Simulation summary

the PdP2O6 (210) (Pmna)/Ge (100) (Fd-3m) interface was studied in r2SCAN+rVV10, where its shortest interatomic distance across the interface equals 1.88 Å and its interface dipole equals 2.57 eV.
Within r²SCAN, SrTe3O8 [P42/m] is found to have an effective mass of holes in the a–b plane of 4.2 m_0 and a hole effective mass along c of 0.43 m_0.
Au2GeS3 [Cmc21] was studied in r²SCAN, where its NLO coefficient d_powder equals 20.0 pm/V, its max. d_SHG (all polarizations parallel) equals 29.3 pm/V and its Miller's delta equals 0.103 pm/V.
CaSb3O(PO4)3 [P21/m] was studied in r²SCAN, where its average partial charge on calcium by Bader partitioning equals 1.72 e, its average partial charge on antimony by Bader partitioning equals 2.11 e, its average partial charge on phosphorus by Bader partitioning equals 3.87 e and its average partial charge on oxygen by Bader partitioning equals -1.51 e.
Within r2SCAN+rVV10 shifted to the HSE06 gap, Tl3LaNp2Se6 [C2/m] is found to have a theoretical energy difference ΔE (absorption onset minus band gap) of 0.55 eV, an energy at which direct absorption first reaches 10 per micrometre of 2.40 eV, an absorption coefficient at 589 nm from direct transitions of 0.00 per μm and a limiting efficiency of a 0.5-micrometre-thick solar cell based on the direct absorption spectrum of 11.1 %.
La5YIn2N2 [I4/mmm] was studied in r2SCAN+SOC, where its density of states N(E) averaged over approximately EF ± 0.2 eV equals 0.459 states/eV per atom.
Within r²SCAN, MnNi4Ga3 [R-3m] is found to have a mean Bader atomic volume of manganese of 10.6 Å³, a mean Bader atomic volume of nickel of 12.3 Å³ and a mean Bader atomic volume of gallium of 12.0 Å³.
wurtzite ZnS [P63mc] (from an initial WZ structure) was studied in PBEsol, where its lowest zone-center optical phonon frequency (negative if imaginary) equals 69.08 cm^-1, its mean high-frequency relative permittivity equals 6.023, its directionally averaged long-wavelength refractive index equals 2.454 and its Δn (ne − no) equals 0.025. Measurements on ZnS (phase not stated) find an electronic permittivity of 5.14 (298 K) and a refractive index of 2.35 (at 589 nm, 293 K). Measurements on ZnS (wurtzite, P63mc) find a size of the birefringence of 0.02.
Within r²SCAN, the (100) surface of Bi2(SeO3)3 [P21/c] (O-terminated, with Se beneath, from the bulk band edges) is found to have an E_vac − E_VBM of 6.87 eV.
Within r²SCAN, WNi12In3 [P4/mmm] is found to have a density of states at the Fermi energy including spin-orbit interaction of 0.42 per eV per atom.
MoN [Pnma] was studied in HSE06, where its theoretical E_gap equals 0.00 eV. As measured, MoN (hexagonal, ordered, P63mc) has a band gap of 0 eV (a metal, no gap).
Within r2SCAN+rVV10, SrIn2NpBr8 [P2/m] is found to have an energy offset ΔE to the next same-spin valence band of 0.00 eV.